Simulation summary

Mn4Co2GaSi (space group P-4m2) was studied in PET-OMat-S (machine-learned potential), where its volume of the unit cell (Z = 1) equals 92.05 Å³.
Within r²SCAN+D3(BJ), Sb2Te3 (space group Cm) is found to have a volume of the unit cell (Z = 2) of 331.3 Å³.
TaWGe2Si2 (space group Cm) was studied in r2SCAN, where its volume of the unit cell equals 353.8 Å³ and its number of atoms in the cell equals 24.
Within AM05, Co3Al (space group Fm-3m) is found to have a volume of the unit cell of 173.6 Å³ and a number of formula units Z of 4.
Within PBE, Ba4InNbO8 (space group C2/m) is found to have a volume of the unit cell (Z = 2) of 476.6 Å³.
KAuS (space group Cmcm) was studied in r²SCAN+rVV10, where its volume of the unit cell (12 atoms) equals 354.8 Å³ and its volume per atom equals 29.57 Å³.
NaBiF4 (space group R-3m) was studied in PET-MAD-S 1.6+D3(BJ) (machine-learned potential), where its volume of the unit cell (hexagonal axes) equals 264.4 Å³, its number of formula units Z equals 3 and its volume per atom equals 14.69 Å³.
Within HSE06, CuAgCdSiS2Te2 (space group C2) is found to have a volume of the unit cell (16 atoms) of 403.1 Å³.
Within r²SCAN+SOC, BaNbP2 (space group R-3m) is found to have a volume of the unit cell (hexagonal axes) of 270.9 Å³, a number of atoms in the cell of 12 and a volume per atom of 22.57 Å³.
SrPbZr2O6 (space group Pmm2) was studied in MACE-MPA-0+D3(BJ) (machine-learned potential), where its volume of the unit cell equals 147.7 Å³ and its number of atoms in the cell equals 10.
Mn4VFeGe2N2 (space group I422) was studied in r2SCAN (remark: doubtful), where its volume of the unit cell (Z = 2) equals 240.8 Å³.
α-lanthanum disulfide (space group P21/c) was studied in r²SCAN+rVV10, where its volume of the unit cell equals 276.5 Å³ and its number of atoms in the cell equals 12.
NaY2TeBr5 (space group Pm) was studied in rev-vdW-DF2, where its volume of the unit cell (9 atoms) equals 253.3 Å³.
Within PBEsol, α′-Ag3In is found to have a volume of the unit cell of 70.85 Å³ and a number of formula units Z of 1.
Within PBEsol, Rb2Li4Ac2BiSb3 (space group Cm) is found to have a volume of the unit cell of 754.1 Å³, a number of atoms in the cell of 24 and a volume per atom of 31.42 Å³.
Within SevenNet-0 (machine-learned potential), KCo2Se2 (space group I4/mmm) is found to have a volume of the unit cell of 201.9 Å³, a number of formula units Z of 2 and a volume per atom of 20.19 Å³.
CoPt6Cu (space group Fm-3m) was studied in r2SCAN, where its volume of the unit cell equals 462.4 Å³ and its number of atoms in the cell equals 32.
Within PBEsol, NaNiSb2 (space group P-3m1) is found to have a volume of the unit cell (4 atoms) of 92.80 Å³.
Mg7Zn16AlAs16 (space group C2/m) was studied in B3LYP, where its volume of the unit cell equals 1609 Å³ and its number of atoms in the cell equals 80.
Within LDA, HfTiSe2Te2 (space group P3m1) is found to have a volume of the unit cell of 143.5 Å³ and a number of atoms in the cell of 6.
Within mBEEF, PtAgB2F8 (space group P-3m1) is found to have a volume of the unit cell (Z = 1) of 181.5 Å³ and a volume per atom of 15.12 Å³.
Within PBEsol, Cs2MgH2F2 (space group I4/mmm) is found to have a volume of the unit cell (14 atoms) of 258.9 Å³.
CaB2SnO6 (space group R-3) was studied in SevenNet-0 (machine-learned potential), where its volume of the unit cell (hexagonal axes) equals 341.9 Å³ and its number of formula units Z equals 3.
CuCNSe (space group R3m) was studied in MACE-MPA-0 (machine-learned potential), where its volume of the unit cell (hexagonal axes) equals 237.8 Å³, its number of formula units Z equals 3 and its volume per atom equals 19.82 Å³.